First-principles data

With r2SCAN with HSE06 band edges, we obtain for antisite nitrogen on the aluminum sublattice (N_Al) in Al17O21N3 (P1) (site 1a at 0.74 0.37 0.51) (remark: further charges may be stable) a charge-state transition level (+/0) referenced to the VBM of 1.08 eV, a charge-state transition level (+/0) under the CBM of 4.79 eV, a charge-state transition level (0/−) referenced to the VBM of 3.24 eV, a charge-state transition level (0/−) under the CBM of 2.63 eV, a charge-state transition level (−/2−) referenced to the VBM of 3.77 eV and a charge-state transition level (−/2−) under the CBM of 2.10 eV. With r2SCAN with HSE06 band edges, we obtain for hydrogen at an interstitial site (H_i) in Mg3HgS4 (P-43m) (remark: further charges may be stable) a charge-state transition level (+/−) referenced to the VBM of 2.43 eV and a charge-state transition level (+/−) under the CBM of 0.55 eV. With HSE06 hybrid DFT, we obtain for a nitrogen dopant on an oxygen site (N_O) in TiGeO4 (P21/c) (site 4e at 0.35 0.7 0.66) a charge-state transition level (0/−) referenced to the VBM of 1.71 eV and a charge-state transition level (0/−) under the CBM of 1.52 eV. Calculations on a phosphorus dopant on a silicon site (P_Si) in diopside (CaMgSi2O6) (C2/c) with HSE06 hybrid DFT yield a charge-state transition level (+/−) referenced to the VBM of 5.03 eV and a charge-state transition level (+/−) under the CBM of 1.97 eV. With r2SCAN with HSE06 band edges, we obtain for a vanadium-site vacancy (v_V) in epsilon-Ag2V4O11 (C2/m) (site 4i at 0.15 0 0.15) (remark: further charges may be stable) a charge-state transition level (+/−) referenced to the VBM of 0.24 eV and a charge-state transition level (+/−) under the CBM of 1.65 eV. Calculations on a silicon dopant on an arsenic site (Si_As) in CaMg(AsO4)F (C2/c) with r2SCAN with HSE06 band edges (remark: further charges may be stable) yield a charge-state transition level (0/−) referenced to the VBM of 1.56 eV and a charge-state transition level (0/−) under the CBM of 4.76 eV. With r2SCAN with HSE06 band edges, we obtain for lithium at an interstitial site (Li_i) in AlF3 (Cmcm) a charge-state transition level (+/0) referenced to the VBM of 9.36 eV and a charge-state transition level (+/0) under the CBM of 0.90 eV. With r2SCAN with HSE06 band edges, we obtain for a silicon dopant on a gallium site (Si_Ga) in Sr3Ga4O9 (P-1) (site 2i at 0.25 0.75 0.44) a charge-state transition level (+/0) referenced to the VBM of 4.58 eV and a charge-state transition level (+/0) under the CBM of 0.06 eV. With DD-RSH-CAM, we obtain for a carbon dopant on a magnesium site (C_Mg) in MgO (Fm-3m) (remark: further charges may be stable) a charge-state transition level (2−/3−) referenced to the VBM of 8.00 eV, a charge-state transition level (2−/3−) under the CBM of 0.57 eV, a charge-state transition level (3−/4−) referenced to the VBM of 8.51 eV and a charge-state transition level (3−/4−) under the CBM of 0.06 eV. Calculations on an iodine dopant on a selenium site (I_Se) in BiRhSe (P213) with DD-RSH-CAM (remark: further charges may be stable) yield a charge-state transition level (+/0) referenced to the VBM of 0.50 eV and a charge-state transition level (+/0) under the CBM of 0.02 eV. Calculations on a nitrogen-site vacancy (V_N) in CaMg2N2 (P-3m1) with r2SCAN with HSE06 band edges yield a charge-state transition level (3+/2+) referenced to the VBM of 0.09 eV, a charge-state transition level (3+/2+) under the CBM of 3.17 eV, a charge-state transition level (2+/+) referenced to the VBM of 0.90 eV, a charge-state transition level (2+/+) under the CBM of 2.35 eV, a charge-state transition level (+/0) referenced to the VBM of 3.20 eV and a charge-state transition level (+/0) under the CBM of 0.05 eV. With r2SCAN with HSE06 band edges, we obtain for interstitial Se in GaPSeS3 (P1) (remark: further charges may be stable) a charge-state transition level (2+/0) referenced to the VBM of 0.60 eV, a charge-state transition level (2+/0) under the CBM of 2.54 eV, a charge-state transition level (0/2−) referenced to the VBM of 2.94 eV and a charge-state transition level (0/2−) under the CBM of 0.19 eV.